DFT results

Task: estimate the r²SCAN+rVV10 result for NiSnF6 in R-3 (at 10 GPa).
Answer: largest local spin magnetic moment μ_spin 1.752 μB

Task: estimate the r2SCAN result for monoclinic ZnCuP2O7 in C2, No. 5.
Answer: shortest P–O distance 1.51 Å, shortest Cu–O distance 1.96 Å and shortest Zn–O distance 1.96 Å

Q: What does r2SCAN give for orthorhombic Cr2MoC in Cmcm, No. 63?
A: The electronic DOS at the Fermi energy is 0.67 per eV per atom.

Task: estimate the r²SCAN+rVV10 shifted to the HSE06 gap result for rhombohedral GdFrPo2 in R-3m, No. 166.
Answer: theoretical optical absorption onset relative to E_g 0.32 eV, photon energy at which the direct absorption coefficient reaches 10 μm⁻¹ 2.45 eV, direct optical absorption coefficient α at λ = 589 nm 2.1 per μm and theoretical maximum power conversion efficiency of a 0.5 μm thick solar cell from direct absorption 20.5 %

Q: What does r²SCAN+rVV10 give for the (110) surface of TiTa6Mo5 in Cmmm?
A: The vacuum work function is 4.05 eV.

Task: estimate the OFR2 result for GaMnIr2 in P4/mmm (spins up-up-down).
Answer: net spin moment 0.34 μB/atom

Task: estimate the r2SCAN result for La2NiRuO6 in P21/c.
Answer: nickel site moment 1.57 μB and ruthenium site moment -1.07 μB

Task: estimate the r2SCAN result for monoclinic Au4Cs7F in C2/m, No. 12.
Answer: electric field gradient (EFG) V_zz at fluorine nuclei 1.01 ×10²¹ V/m² and electric field gradient asymmetry η at the fluorine nucleus 0.85

Task: estimate the r²SCAN+U result for monoclinic BaV2O10P2 in P21/c, No. 14.
Answer: theoretical direct gap E_g^dir 2.21 eV

Q: What does r²SCAN+rVV10 give for LuMg(100) deposited on MgO(100) (remark: this method failed a lab check: work of separation)?
A: The work of separation per unit area is 0.917 J m⁻².

Task: estimate the PBEsol result for tetragonal GaZn2PtBa in I4mm, No. 107.
Answer: formation energy per atom -0.47 eV atom⁻¹

Task: estimate the DD-RSH-CAM result for the Ga self-interstitial in monoclinic Ga3InO6 in Cm, No. 8 (remark: further charges may be stable; The perfect crystal gains by a distortion that a defect or a carrier set off in another calculation, so it is probably unstable at 0 K, and these numbers are for the undistorted form).
Answer: triple donor level (+3/+2) above E_v 4.51 eV, triple donor level (+3/+2) below E_c 0.17 eV, double donor level (+2/+1) above E_v 4.60 eV, double donor level (+2/+1) below E_c 0.08 eV, donor level (+1/0) above E_v 4.66 eV and donor level (+1/0) below E_c 0.02 eV

Task: estimate the r²SCAN with HSE06 band edges result for the NiGe/F-terminated diamond(001) interface (remark: this method failed its lab check).
Answer: electron Schottky barrier 1.67 eV and hole Schottky barrier 3.63 eV

Q: What does r2SCAN give for hexagonal In6Pd3Sr2 in P-62m, No. 189?
A: The shortest Pd–In distance is 2.68 Å and the shortest Sr–In distance is 3.41 Å.

Q: What does r2SCAN give for monoclinic Pd4Sr4Si3 in C2/c, No. 15?
A: The worst-axis ρ_0λ is 49.8 ×10⁻¹⁶ Ω m².

Task: estimate the r2SCAN result for monoclinic Al2Au2Cu3 in C2/m, No. 12.
Answer: worst-axis ρ_0λ 13.0 ×10⁻¹⁶ Ω m²